Compound	Space group	Functional	Result
Bi8InSr4	#25	r2SCAN+rVV10	occupied Bi 6p band centre relative to E_F -2.45 eV
S3SnV	#62	r2SCAN+rVV10	occupied S 3p band centre relative to E_F -3.13 eV